First-principles data

We ran r2SCAN on Rb₂GdIrO₆ (space group Fm3̄m) (remark: With all its spins parallel, the crystal lies 30 meV per spin above this order in r2SCAN, which is far more than in the model. So its spins don't follow the model, and none of these values can be relied on) and found that its Curie Weiss temperature is 56 K. When BaCoOsO₆ (space group P312) is calculated with r2SCAN+U, the Curie Weiss temperature is -34 K. When BaAg2GaF8 (space group P-1) is calculated with r2SCAN, the Curie Weiss temperature is 256 K. We ran r2SCAN+U on RbCeCoO4 (space group P21/m) and found that its Curie Weiss temperature is -11 K. When Gd₄Al₄O₁₁ (space group P1) is calculated with r2SCAN, the Curie Weiss temperature is -7.3 K. We ran r2SCAN+rVV10 on C₂₂H₂₀CoN₆O₁₀ (space group P1̄) and found that its Curie Weiss temperature is -0.13 K. We ran r2SCAN+U on Cu₃(PO₄)₂·H₂O (space group C2/c) and found that its Curie Weiss temperature is -28 K. We ran r2SCAN on RaMnN₂ (space group Cmce) and found that its Curie Weiss temperature is 55 K.